cubic Cu3TaS4 (100) deposited on rock-salt LuN (100); r²SCAN+rVV10; shortest distance across 1.86 Å
BeCd2MgS4 (I-4, no. 82); r²SCAN+rVV10; volume 21.2 Å³/atom